DFT results

Zr2Br3Cl3 (P-62m) / r²SCAN+rVV10 / total spin moment per formula unit: 0.00 μB
copper tantalum oxide (Cu5Ta3O10) (C2/m) / r²SCAN+U / total spin moment per formula unit: 0.00 μB